DFT results

At the MACE-MPA-0+D3(BJ) (machine-learned potential) level, lanthanum tantalate in P$\bar{4}$m2 shows a volume of the conventional unit cell (Z = 1) of 74.11 Å³ and a volume per atom of 12.35 Å³.
According to DFT-r2SCAN, Ga$_3$InAs$_4$ in Amm2 has a volume of the conventional unit cell of 386.6 Å³, a number of atoms in the cell of 16 and a volume per atom of 24.16 Å³.
According to DFT-PBEsol, Ti$_3$C$_2$ in R$\bar{3}$m has a volume of the conventional unit cell (hexagonal axes, 15 atoms) of 176.6 Å³.
At the DFT-r2SCAN level, InGd$_3$N in Pm$\bar{3}$m shows a volume of the conventional unit cell of 116.0 Å³ and a number of formula units Z of 1.
At the DFT-r2SCAN level, Zn$_2$OsRuMn$_4$C in Pmmm shows a volume of the conventional unit cell of 115.6 Å³ and a number of formula units Z of 1.
At the DFT-r2SCAN level, Cu$_3$BaSe$_3$ in Cmcm shows a volume of the conventional unit cell (Z = 4) of 617.1 Å³.
At the PET-OMat-S (machine-learned potential) level, barium titanium sulfide in R$\bar{3}$c shows a volume of the conventional unit cell (hexagonal axes) of 680.6 Å³ and a number of atoms in the cell of 30.
According to DFT-PBEsol, In$_6$PSb$_5$ in Pmm2 has a volume of the conventional unit cell (Z = 1) of 395.6 Å³.